Simulation summary

With r²SCAN, we obtain for Cs$_2$LiInCl$_6$ (#164) (+1.5% strain along [1$\bar{1}$00], no Poisson relaxation) a lowest optical phonon at the zone centre (negative if imaginary) of 34.93 cm⁻¹. Calculations on P on Ga's site in Ga8As7P (F-43m) (site 16e at 0.13 0.13 0.13, in the growth that favours it most) with r2SCAN with HSE06 band edges (remark: further charges may be stable) yield a formation energy with Fermi level in mid gap of 1.83 eV. With HSE, we obtain for a Co-on-Ga substitution in chalcopyrite AgGaSe$_2$ a transition level above valence band (0/-1) of 0.03 eV and a transition level below conduction band (0/-1) of 1.41 eV. Calculations on Sc$_2$Ir$_5$ZnSi$_2$ (#127) with r²SCAN yield a states at Fermi level with spin-orbit coupling of 0.23 per eV per atom and a cohesive energy with spin-orbit coupling of 5.95 eV/atom. With r²SCAN, we obtain for CrZr$_{31}$O$_{15}$N$_{33}$ (#1) a density of 5.73 g/cm³ and an energy above competing phases of 33 meV/atom. Calculations on Si$_3$Ge$_7$ (#119) (under uniaxial strain of +1.6% in the [100] direction) with r²SCAN yield a volume of 22.1 Å³/atom. With r²SCAN, we obtain for LiBeP (#129) a shear modulus of 46 GPa and a Young's modulus of 112 GPa. Calculations on CsMo$_6$Te$_7$ (#148) with r2SCAN+rVV10 yield a nearest neighbours (Mo–Mo) of 2.62 Å, a nearest neighbours (Mo–Te) of 2.72 Å and a nearest neighbours (Cs–Te) of 3.78 Å. With HSE, we obtain for Rb$_3$SmV$_2$O$_8$ (#164) (remark: 4f levels left out) a theoretical band gap of 4.97 eV. Calculations on a ZnSe(100)/Cu$_2$CdGeSe$_4$(001) junction with r2SCAN+rVV10 yield a work of separation of 0.999 J/m², a shortest distance across of 2.38 Å and an interface dipole of 0.627 eV. Calculations on PbS (#63) with HSE06+SOC yield a undoped conductivity over relaxation time (a, 600 K) of 3.1e-05 ×10¹⁸ per Ω m s, a undoped conductivity over relaxation time (a, 900 K) of 0.0045 ×10¹⁸ per Ω m s, a undoped conductivity over relaxation time (b, 900 K) of 0.0039 ×10¹⁸ per Ω m s, a undoped conductivity over relaxation time (c, 600 K) of 3.1e-05 ×10¹⁸ per Ω m s and a undoped conductivity over relaxation time (c, 900 K) of 0.0044 ×10¹⁸ per Ω m s. With HSE, we obtain for a random alloy of Lu0.25Bi0.75VO4 (I41/amd) a theoretical band gap of 3.99 eV. Calculations on RbNaZn$_2$P$_2$ (#99) with r²SCAN yield a volume of 22.8 Å³/atom. With r2SCAN shifted to the HSE06 gap, we obtain for TlVO$_2$(TeO$_3$) (#33) an onset of direct absorption at 1 per μm of 3.59 eV, a theoretical onset above band gap of 0.05 eV, an onset of direct absorption at 10 per μm of 3.67 eV, a direct absorption at 589 nm of 0.00 per μm and an efficiency of an ideal solar cell 0.5 μm thick by direct absorption of 0.9 %. Calculations on NaCaMnO$_4$ (#63) with r2SCAN+U yield an energy above hull of 36 meV/atom and a density of 3.18 g/cm³. With HSE, we obtain for MgCoSn (#129) (remark: doubtful) a volume of 19.4 Å³/atom.